DFT results

## ErAgP2Se6 [P-31c]
r2SCAN+rVV10 results
unit-cell volume (Z = 2): 503.4 Å³

## Mg6In2N [Fm-3m, No. 225]
r2SCAN results
unit-cell volume: 689.8 Å³
number of formula units Z: 4

## CuSn [R-3m, No. 166]
r2SCAN results
unit-cell volume (hexagonal axes, Z = 3): 111.8 Å³

## Cu16In7HfO32 [C2, No. 5]
r2SCAN+U results
unit-cell volume (Z = 2): 1152 Å³

## Mg8Al15RuO32 [R-3m]
r2SCAN results
unit-cell volume (hexagonal axes, 168 atoms): 1604 Å³

## BaRuIrGe2 [F222, No. 22]
HSE06 results
unit-cell volume: 415.1 Å³
number of formula units Z: 4
volume per atom: 20.76 Å³

## CsLi5Bi2 [P3m1]
HSE03 results
unit-cell volume: 229.1 Å³
number of atoms in the cell: 8

## TiRhZn2 [Pmmn, No. 59]
r2SCAN results
unit-cell volume (Z = 2): 113.0 Å³
volume per atom: 14.13 Å³

## ScZr3C3Br2 [P2/m, No. 10]
r2SCAN results
unit-cell volume: 307.6 Å³
number of formula units Z: 2

## tetradymite-type Sb2SeTe2 [R-3m, No. 166]
LDA results
unit-cell volume (hexagonal axes): 444.5 Å³
number of formula units Z: 3

## CdZnTe2 [P4/mmm, No. 123]
PBE results
unit-cell volume: 107.3 Å³
number of formula units Z: 1

## Ca3Ga3Ge2TaO14 [P321, No. 150]
HSE06 results
unit-cell volume (Z = 1): 293.2 Å³

## HfTiO4 [Cmmm]
r2SCAN results
unit-cell volume: 137.6 Å³
number of atoms in the cell: 12

## selenium dioxide [Ama2, No. 40]
r2SCAN+rVV10 results
unit-cell volume: 166.9 Å³
number of formula units Z: 4

## Cd6S5Se [Pmm2, No. 25]
PET-MAD-S 1.6 (machine-learned potential) results
unit-cell volume (12 atoms): 310.8 Å³

## Ni4IrZn3 [Pmma]
r2SCAN results
unit-cell volume: 189.9 Å³
number of formula units Z: 2

## SrLaZn2Si2 [C2/m]
PBEsol results
unit-cell volume (Z = 2): 268.9 Å³

## LiPtGa2 [Fm-3m]
PET-OMAD-S (machine-learned potential) results
unit-cell volume: 225.3 Å³
number of atoms in the cell: 16

## Mn6AgZnN2 [P4/mmm, No. 123]
PBEsol results
unit-cell volume (Z = 1): 109.2 Å³

## SiH3BrClF [Pnma]
r2SCAN+rVV10 results
unit-cell volume: 496.2 Å³
number of formula units Z: 4
volume per atom: 17.72 Å³

## Zn2Mn(AsO4)2 [P-1, No. 2]
r2SCAN+U results
unit-cell volume (13 atoms): 161.3 Å³
volume per atom: 12.41 Å³

## WMoS4 [P-6m2, No. 187]
SevenNet-l3i5+D3(BJ) (machine-learned potential) results
unit-cell volume: 104.8 Å³
number of formula units Z: 1

## SnGe2SiTe2S6 [P1]
PBEsol results
unit-cell volume: 323.2 Å³
number of formula units Z: 1
volume per atom: 26.93 Å³

## NaSrSb [P-62m, No. 189]
PBE results
unit-cell volume: 291.1 Å³
number of formula units Z: 3